Cd$_{2}$SSe [P4/nmm] / rev-vdW-DF2 / unit cell volume 174.2 Å³ / number of atoms in the cell 8 / volume per atom 21.77 Å³
La$_{2}$PtAl$_{3}$ [R$\bar{3}$m] / HSEsol / volume of the unit cell (hexagonal axes) 372.4 Å³ / number of atoms in the cell 18 / volume per atom 20.69 Å³